First-principles data

SrIn2P2 (P63/mmc) / r2SCAN's bands fitted to HSE06's (with spin-orbit coupling) / HSE06+SOC band gap of the bands used: 0.96 eV
boron oxide (Pbca, #61), temperature: 300, bands: hse06, carriers: electrons, doping: 19 / r2SCAN's bands fitted to HSE06's (with spin-orbit coupling) / HSE06+SOC band gap of the bands used: 10.45 eV
MgBeSi2As4 (I-4, #82) / r2SCAN's bands fitted to HSE06's (with spin-orbit coupling) / HSE06+SOC band gap of the bands used: 1.68 eV
Rb2CrO4 (Pnma) / r2SCAN's bands fitted to HSE06's (with spin-orbit coupling) / HSE06+SOC band gap of the bands used: 4.60 eV
NaCu7Ti2Se8 (F-43m, #216), temperature: 300, bands: hse06, carriers: electrons, doping: 19 / r2SCAN's bands fitted to HSE06's (with spin-orbit coupling) / HSE06+SOC band gap of the bands used: 2.10 eV
IrSbS3 (Pnma, #62), temperature: 600, bands: hse06, carriers: electrons, doping: 19 / r2SCAN's bands fitted to HSE06's (with spin-orbit coupling) / HSE06+SOC band gap of the bands used: 1.11 eV
Cu2SiTe3 (Pnma), temperature: 900, bands: hse06, carriers: holes, doping: 19 / r2SCAN's bands fitted to HSE06's (with spin-orbit coupling) / HSE06+SOC band gap of the bands used: 1.05 eV
KInSiTe4 (I222, #23), temperature: 900, bands: hse06, carriers: electrons, doping: 19 / r2SCAN's bands fitted to HSE06's (with spin-orbit coupling) / HSE06+SOC band gap of the bands used: 1.48 eV
Ga2SiTe (I-42d), temperature: 600, bands: hse06, carriers: holes, doping: 19 / r2SCAN's bands fitted to HSE06's (with spin-orbit coupling) / HSE06+SOC band gap of the bands used: 1.24 eV
MgHgTe2 (R3m, #160) / r2SCAN's bands fitted to HSE06's (with spin-orbit coupling) / HSE06+SOC band gap of the bands used: 0.74 eV
Ce2CdN2Se2 (P42/nmc, #137) / r2SCAN's bands fitted to HSE06's (with spin-orbit coupling) / HSE06+SOC band gap of the bands used: 1.74 eV
Rb2LiSb (P63/mmc, #194), temperature: 600, bands: hse06, carriers: holes, doping: 19 / r2SCAN's bands fitted to HSE06's (with spin-orbit coupling) / HSE06+SOC band gap of the bands used: 1.09 eV
AgCuZn2Au2Si2Te8 (P-4), temperature: 600, bands: hse06, carriers: holes, doping: 19 / r2SCAN's bands fitted to HSE06's (with spin-orbit coupling) / HSE06+SOC band gap of the bands used: 0.90 eV